Simulation summary

| compound | space group | lab value | functional | result |
|---|---|---|---|---|
| Ba2YB18 | P4/mmm | - | DFT (r2SCAN) | energy above hull 0.0 meV/atom; cohesive energy 6.19 eV/atom; states at Fermi level 0.05 per eV per atom; unenhanced Sommerfeld coefficient 2.7 mJ/(mol K²); density 4.16 g/cm³ |
| LiLaPu2N4 | Cmcm | - | DFT (r2SCAN) | energy above hull 0.0 meV/atom; cohesive energy 5.30 eV/atom; states at Fermi level 0.04 per eV per atom; unenhanced Sommerfeld coefficient 0.72 mJ/(mol K²); density 10.07 g/cm³; formation energy with spin-orbit coupling -1.443 eV/atom |
| Na4Bi3MnSe8 | R-3m | - | r2SCAN+rVV10 | energy above hull 34 meV/atom; cohesive energy 3.19 eV/atom; states at Fermi level 0.23 per eV per atom; unenhanced Sommerfeld coefficient 8.8 mJ/(mol K²); density 5.78 g/cm³; formation energy with spin-orbit coupling -0.805 eV/atom |
| NbSe3 | Cmcm | NbSe3 (monoclinic, Pm): density = 6.406 g/cm³ | r2SCAN+rVV10 | energy above hull 33 meV/atom; cohesive energy 4.49 eV/atom; states at Fermi level 0.28 per eV per atom; unenhanced Sommerfeld coefficient 2.64 mJ/(mol K²); density 6.34 g/cm³ |
| Hf5Ge2Sb2 | Cmce | - | DFT (r2SCAN) | energy above hull 11 meV/atom; cohesive energy 5.65 eV/atom; states at Fermi level 0.37 per eV per atom; unenhanced Sommerfeld coefficient 7.92 mJ/(mol K²); density 11.46 g/cm³; formation energy with spin-orbit coupling -0.692 eV/atom |
| CsCd(CO3)2 | C2/c | - | DFT (r2SCAN) | energy above hull 89 meV/atom; cohesive energy 4.86 eV/atom; states at Fermi level 0.45 per eV per atom; unenhanced Sommerfeld coefficient 10.5 mJ/(mol K²); density 3.96 g/cm³ |
| MgV5Ru6 | Immm | - | DFT (r2SCAN) | energy above hull 19 meV/atom; cohesive energy 5.56 eV/atom; states at Fermi level 0.78 per eV per atom; unenhanced Sommerfeld coefficient 22.0 mJ/(mol K²); density 9.09 g/cm³ |
| MnNiSi | P-62m | - | DFT (r2SCAN) | energy above hull 6 meV/atom; cohesive energy 4.71 eV/atom; states at Fermi level 0.24 per eV per atom; unenhanced Sommerfeld coefficient 1.68 mJ/(mol K²); density 6.50 g/cm³ |
| Cu6AuZn12 | R-3 | - | DFT (r2SCAN) | energy above hull 49 meV/atom; cohesive energy 2.43 eV/atom; states at Fermi level 0.23 per eV per atom; unenhanced Sommerfeld coefficient 10.3 mJ/(mol K²); density 9.06 g/cm³; formation energy with spin-orbit coupling -0.091 eV/atom |
| MnPd3Te8 | C2/m | - | r2SCAN+rVV10 | energy above hull 18 meV/atom; cohesive energy 3.42 eV/atom; states at Fermi level 0.48 per eV per atom; unenhanced Sommerfeld coefficient 13.6 mJ/(mol K²); density 7.74 g/cm³; formation energy with spin-orbit coupling -0.344 eV/atom |
| CoSn | C2/m | CoSn (P6/mmm): formation enthalpy = -7 kcal/mol (298 K) | DFT (r2SCAN) | energy above hull 90 meV/atom; cohesive energy 3.90 eV/atom; states at Fermi level 0.44 per eV per atom; unenhanced Sommerfeld coefficient 2.06 mJ/(mol K²); density 8.94 g/cm³; formation energy with spin-orbit coupling 0.092 eV/atom |
| Hf3Cu4Ge2 | P-62m | - | DFT (r2SCAN) | energy above hull 0.0 meV/atom; cohesive energy 5.18 eV/atom; states at Fermi level 0.32 per eV per atom; unenhanced Sommerfeld coefficient 6.84 mJ/(mol K²); density 11.21 g/cm³; formation energy with spin-orbit coupling -0.468 eV/atom |
| TiIrTe4 | P2/m | - | r2SCAN+rVV10 | energy above hull 98 meV/atom; cohesive energy 4.24 eV/atom; states at Fermi level 0.48 per eV per atom; unenhanced Sommerfeld coefficient 6.84 mJ/(mol K²); density 7.75 g/cm³; formation energy with spin-orbit coupling -0.482 eV/atom |
| ScRu2Ga | Fm-3m | - | DFT (r2SCAN) | energy above hull 55 meV/atom; cohesive energy 5.32 eV/atom; states at Fermi level 1.13 per eV per atom; unenhanced Sommerfeld coefficient 10.64 mJ/(mol K²); density 8.89 g/cm³ |
| La6Rh3Sn | P2_1/m | - | DFT (r2SCAN) | energy above hull 48 meV/atom; cohesive energy 5.03 eV/atom; states at Fermi level 0.74 per eV per atom; unenhanced Sommerfeld coefficient 17.4 mJ/(mol K²); density 6.89 g/cm³; formation energy with spin-orbit coupling -0.709 eV/atom |
| Ca2Ag3Zn | Fmmm | - | DFT (r2SCAN) | energy above hull 33 meV/atom; cohesive energy 2.64 eV/atom; states at Fermi level 0.48 per eV per atom; unenhanced Sommerfeld coefficient 6.72 mJ/(mol K²); density 5.65 g/cm³ |